Simulation summary

Formula, Symmetry, Theory, Remark, Result
tetragonal YPt5Ge, #123, r²SCAN, -, energy above the hull (EAH) 0.0 meV atom⁻¹; cohesion energy 6.04 eV/atom; total density of states (TDOS) at E_F 0.23 per eV per atom; band-structure Sommerfeld coefficient γ_band 3.71 mJ/(mol K²); density ρ 15.94 g/cc; ΔH_f (incl. SOC) -0.790 eV/atom
Cu10Sn3 with Pt on 4 of 20 Cu sites and Pb on 1 of 6 Sn sites, -, r²SCAN, it fails the test of stability, relative formation volume -7.97 %; formation energy (E_form) -0.108 eV/atom; signed distance to the convex hull of competing phases (negative if stable) 0.10 eV/atom